formula  symmetry  theory  remark  result
ceria (CeO₂)  Fm-3m, cubic  DFT (r2SCAN)  -  unit-cell volume 160.8 Å³; number of formula units Z 4
monoclinic TlHgFCl₂  P2₁/m, monoclinic  r2SCAN+rVV10  -  unit-cell volume 245.6 Å³; number of atoms in the cell 10
orthorhombic ordered Nb₀.₅Ta₀.₅Si  Amm2, orthorhombic  DFT (PBE)  -  unit-cell volume (8 atoms) 128.6 Å³
orthorhombic copper manganese fluoride (CuMnF₄)  Pmc2₁, orthorhombic  r2SCAN+U  -  unit-cell volume 159.6 Å³; number of formula units Z 2; volume per atom 13.30 Å³
V4C2AsCl  P-6m2  DFT (PBEsol)  -  unit-cell volume 93.34 Å³; number of atoms in the cell 8
orthorhombic sodium silver selenide (NaAgSe)  Cmme, orthorhombic  DFT (PBEsol)  -  unit-cell volume (Z = 4) 318.3 Å³
orthorhombic ordered Cd₀.₆Hg₀.₄S  Imm2, orthorhombic  DFT (PBEsol)  -  unit-cell volume 501.8 Å³; number of atoms in the cell 20
orthorhombic CsLiSO₄  Pnma, orthorhombic  BEEF-vdW  -  unit-cell volume 485.5 Å³; number of atoms in the cell 28; volume per atom 17.34 Å³
orthorhombic cobalt magnesium aluminum silicide (Co₆Mg₃Al₂Si)  Immm, orthorhombic  SevenNet-l3i5 (machine-learned potential)  -  unit-cell volume (24 atoms) 291.4 Å³
cubic terbium hydride (TbH₃)  Pm-3n, cubic  DFT (r2SCAN)  -  unit-cell volume 286.1 Å³; number of atoms in the cell 32; volume per atom 8.940 Å³
NbAl2  Fm-3m  PET-OMat-S (machine-learned potential)  -  unit-cell volume 244.2 Å³; number of formula units Z 4
Ga3Al2P4Bi  R3m  DFT (r2SCAN)  -  unit-cell volume (hexagonal axes) 669.9 Å³; number of atoms in the cell 30; volume per atom 22.33 Å³
Ga2Te5  I4/m  PET-OMat-S (machine-learned potential)  -  unit-cell volume 475.4 Å³; number of atoms in the cell 14; volume per atom 33.95 Å³
tetragonal magnesium palladium gold hydride (Mg₃Pd₂Au₂H₂)  I4/mmm, tetragonal  DFT (r2SCAN)  -  unit-cell volume (18 atoms) 242.1 Å³; volume per atom 13.45 Å³
In2Al2Ga2Te5Se  Cm  rev-vdW-DF2  -  unit-cell volume (24 atoms) 759.3 Å³
VO₂(B)  -  DFT (r2SCAN)  -  unit-cell volume 270.5 Å³; number of atoms in the cell 24
monoclinic gold manganese fluoride (Au₂MnF₆)  C2/m, monoclinic  DFT (PBEsol)  -  unit-cell volume 278.2 Å³; number of formula units Z 2; volume per atom 15.46 Å³
MgNb2Ir3  P4/mmm  DFT (r2SCAN)  -  unit-cell volume 93.82 Å³; number of atoms in the cell 6
orthorhombic tin germanide (SnGe)  Amm2, orthorhombic  GFN1-xTB (tight binding)  -  unit-cell volume 323.0 Å³; number of formula units Z 8
rhombohedral Mg₄HgSTe₄  R3m, rhombohedral  HSE12  -  unit-cell volume (hexagonal axes) 947.6 Å³; number of formula units Z 3
hexagonal niobium sulfide (NbS₂)  P6₃/mmc, hexagonal  GFN1-xTB (tight binding)  doubtful: it relaxed to a cell whose proportions differ from the given one's by over 8%  unit-cell volume (Z = 4) 185.1 Å³; volume per atom 15.43 Å³
tetragonal Cs₂AgBiI₂Br₄  I4/mmm, tetragonal  PET-MAD-S 1.6 (machine-learned potential)  -  unit-cell volume (20 atoms) 782.7 Å³; volume per atom 39.14 Å³
orthorhombic potassium silver tin telluride (K₂Ag₂SnTe₄)  Fmm2, orthorhombic  r2SCAN+rVV10  -  unit-cell volume (Z = 4) 1138 Å³
cubic perovskite RbCuF₃  -  CHGNet 0.3.0 (machine-learned potential)  -  unit-cell volume (5 atoms) 70.66 Å³; volume per atom 14.13 Å³